Computed values

When tetragonal Ta2CrFe in P4/mmm, tetragonal is calculated with r²SCAN, the bulk modulus is 228 GPa.
When monoclinic Na3CrPu2Te6 in C2/m, monoclinic is calculated with r2SCAN+rVV10, the other spins edge below the valence band top is 0.81 eV and the other spins edge above the conduction band bottom is 1.22 eV.
We ran r2SCAN+rVV10 on Cmcm TiSi2(010) on F-43m ZnTe(110) and found that its shortest distance across is 2.61 Å and its interface dipole is -1.02 eV.
We ran HSE on C8H8Br2CoN2S2 in C2/c and found that its calculated band gap is 3.0 eV.
When Sr2NdBiO6 in P21/c (at 300 K) is calculated with r²SCAN, the lattice thermal conductivity (a) is 2.5 W/(m K), the lattice thermal conductivity (b) is 2.4 W/(m K) and the lattice thermal conductivity (c) is 2.4 W/(m K).
We ran r2SCAN+U on rhombohedral Mn6SbO12 in R-3, rhombohedral and found that its mean phonon frequency (Mn) is 260 cm-1, its mean phonon frequency (Sb) is 228 cm-1 and its mean phonon frequency (O) is 421 cm-1.
When tetragonal K3Zn2MnF9 in P4/mmm, tetragonal is calculated with r2SCAN+U, the calculated band gap is 3.2 eV.
We ran r2SCAN+rVV10 with HSE06 band edges on Bi4Si3O12(100) on top of SiO2(110) [I-42d], coincidence cell 2 and found that its valence offset (film less substrate) is 1.86 eV and its conduction offset (film less substrate) is -1.13 eV.
When triclinic BaSrLaWO6 in P-1, triclinic is calculated with r2SCAN+U, the electron mass (at 22° from b) is 0.72 m_e, the electron mass (at 22° from the normal to the bc plane) is 0.90 m_e and the electron mass (at 2° from the normal to the ab plane) is 37 m_e.
When orthorhombic Na2GeClBr3 in Immm, orthorhombic is calculated with BEEF-vdW, the lowest optical phonon at the zone centre (negative if imaginary) is -175.6 cm⁻¹.
We ran r²SCAN on trigonal Pd2InS3 in P-3m1, trigonal and found that its band centre from the Fermi level (filled shells, S 3p) is -4.16 eV.
We ran r2SCAN + spin-orbit coupling on monoclinic Be2Si2As3P in C2, monoclinic and found that its valence split off energy is 0.23 eV, its valence spin splitting is 1 meV, its valence spin splitting coefficient α is 0.14 eV Å, its conduction spin splitting is 1 meV and its conduction spin splitting coefficient α is 0.06 eV Å.
We ran r²SCAN on rhombohedral CuTaO3 in R-3, rhombohedral and found that its volume is 12 Å³ per atom.
When tetragonal La8Al in I4/mmm, tetragonal is calculated with r²SCAN, the energy of formation is 0.0 eV per atom.
When tetragonal La4BiTe7 in P-4m2, tetragonal is calculated with r2SCAN+rVV10, the electrons per atom (filled shells, La 5d) is 2.0, the electrons per atom (filled shells, La 4f) is 0.2, the band centre from the Fermi level (filled shells, La 4f) is -1.94 eV, the electrons per atom (filled shells, Bi 6s) is 1.8, the band centre from the Fermi level (filled shells, Bi 6s) is -10.91 eV and the electrons per atom (filled shells, Bi 6p) is 3.2.
We ran r2SCAN+rVV10 on CuHg2GaTe4 in I-42m and found that its shear modulus is 18 GPa and its Young's modulus is 49 GPa.